tetragonal Y$_6$Pd$_4$MgGa (I4/mmm, No. 139) was studied in DFT-LDA, where its formation enthalpy equals -0.73 eV atom⁻¹.